Computed values

rev-vdW-DF2 run on AlS (R3m, rhombohedral) finished: volume of the conventional unit cell (hexagonal axes, Z = 6) = 261.6 Å³, volume per atom = 21.80 Å³
r²SCAN+D3(BJ) run on Mg3Zn3GeO8 (C2/m, monoclinic) finished: cell volume V (30 atoms) = 297.4 Å³, volume per atom = 9.914 Å³
DFT (r2SCAN) run on Sr3ZnIn3 (C2/m, monoclinic) finished: cell volume V = 898.0 Å³, number of atoms in the cell = 28
HSE06+D3 run on Fe2O3 (C2/m, monoclinic) finished: unit cell volume = 216.4 Å³, number of formula units Z = 4